DFT results

- Li2IrF6 in P-31m: r2SCAN unit-cell volume 93.33 Å³, number of atoms in the cell 9
- TaNi in P4/nmm: r2SCAN unit-cell volume (4 atoms) 57.01 Å³
- SiGe in P3m1, no. 156: MACE-MPA-0 (machine-learned potential) unit-cell volume 130.6 Å³, number of atoms in the cell 6, volume per atom 21.77 Å³
- MgGaAlO4 in R3m: r²SCAN+rVV10 unit-cell volume (hexagonal axes) 210.8 Å³, number of formula units Z 3, volume per atom 10.04 Å³
- Cd₂As₂Te in P222₁, no. 17: r2SCAN unit-cell volume (10 atoms) 306.5 Å³, volume per atom 30.65 Å³
- 2H-aluminum nitride: BLYP unit-cell volume 43.82 Å³, number of formula units Z 2
- GdCo₂B₂C in I4/mmm, no. 139: PBEsol unit-cell volume 126.3 Å³, number of formula units Z 2
- LaZn₂ in Imma, no. 74: r2SCAN unit-cell volume (Z = 4) 263.3 Å³
- AgSnF₃ in R3c, no. 161: r²SCAN+rVV10 unit-cell volume (hexagonal axes, Z = 6) 454.2 Å³, volume per atom 15.14 Å³
- Cs₂AgCuO₄ in Amm2, no. 38: SevenNet-0 (machine-learned potential) unit-cell volume (16 atoms) 387.9 Å³, volume per atom 24.25 Å³
- AsTeO4Br in Pmn21: r²SCAN+rVV10 unit-cell volume (Z = 2) 267.4 Å³
- In₄AsN₃ in P4̄3m, no. 215: PBE unit-cell volume 151.0 Å³, number of atoms in the cell 8, volume per atom 18.88 Å³
- Ca₂Pd₂Cd in Immm, no. 71: PET-OMAD-S (machine-learned potential) unit-cell volume (10 atoms) 220.0 Å³, volume per atom 22.00 Å³
- AgCu₂IrCl₈ in P1̄, no. 2: r2SCAN unit-cell volume (Z = 1) 273.6 Å³
- Ca₃Cu₃Ga₆SnSi₂ in C2, no. 5: PET-OMAD-S (machine-learned potential) unit-cell volume 549.7 Å³, number of atoms in the cell 30
- Ni2MnGa in Fm-3m: optB86b-vdW unit-cell volume 191.0 Å³, number of formula units Z 4